Ge2Sn3SiN8 (space group Cm) was studied in PBE, where its cell volume V equals 326.1 Å³ and its number of formula units Z equals 2. Within r2SCAN, YMn3Si2 (space group P6/mmm) is found to have a cell volume V of 94.98 Å³, a number of atoms in the cell of 6 and a volume per atom of 15.83 Å³.